Task: estimate the PET-MAD-S 1.6 (machine-learned potential) result for Ti2NbVSi4 (titanium niobium vanadium silicide) (No. 47).
Answer: unit cell volume 114.7 Å³ and number of formula units Z 1

Q: What does r2SCAN meta-GGA give for Sr6Pt2Au intermetallic (No. 162)?
A: The unit cell volume (Z = 1) is 349.9 Å³.

Task: estimate the r2SCAN meta-GGA result for W3MoO12 (Pmm2).
Answer: unit cell volume (16 atoms) 223.8 Å³ and volume per atom 13.99 Å³

Q: What does PET-OMat-S (machine-learned potential) give for Ge2Si2WZr (No. 5)?
A: The unit cell volume is 190.6 Å³ and the number of atoms in the cell is 12.

Task: estimate the EAM (force field) result for L10 FeNi.
Answer: unit cell volume (Z = 1) 20.64 Å³ and volume per atom 10.32 Å³

Task: estimate the r²SCAN+rVV10 result for Cu2Cd3Cl8 (C2/m).
Answer: unit cell volume (26 atoms) 588.9 Å³

Q: What does RPBE give for Na3AgI4 (P-43m)?
A: The unit cell volume is 370.8 Å³ and the number of atoms in the cell is 8.

Task: estimate the r²SCAN+rVV10 result for SrAlSiH (P3m1).
Answer: unit cell volume (Z = 1) 75.76 Å³

Task: estimate the MACE-MPA-0 (machine-learned potential) result for MoRu3Co2 intermetallic (No. 187).
Answer: unit cell volume 79.37 Å³ and number of atoms in the cell 6

Task: estimate the r²SCAN+D3(BJ) result for Zn2OS (I-42d).
Answer: unit cell volume 240.3 Å³, number of formula units Z 4 and volume per atom 15.02 Å³

Q: What does HSE06 hybrid DFT give for Mg3Au3Ge (R-3m)?
A: The unit cell volume (hexagonal axes, Z = 3) is 410.8 Å³.

Task: estimate the r2SCAN meta-GGA result for Sc2HfO5 (Cmc21).
Answer: unit cell volume (32 atoms) 427.8 Å³ and volume per atom 13.37 Å³

Q: What does r2SCAN meta-GGA give for ScTiSb (scandium titanium antimonide) (No. 139)?
A: The unit cell volume is 255.1 Å³ and the number of atoms in the cell is 12.

Task: estimate the PET-MAD-S 1.6 (machine-learned potential) result for Sc5Al3N8 (scandium aluminum nitride) (No. 156).
Answer: unit cell volume 193.7 Å³ and number of formula units Z 1

Task: estimate the r2SCAN meta-GGA result for ScHfZnGa (P4mm).
Answer: unit cell volume (Z = 1) 72.21 Å³ and volume per atom 18.05 Å³

Task: estimate the MACE-MPA-0 (machine-learned potential) result for strontium metaplumbate (No. 63).
Answer: unit cell volume (Z = 4) 299.9 Å³ and volume per atom 15.00 Å³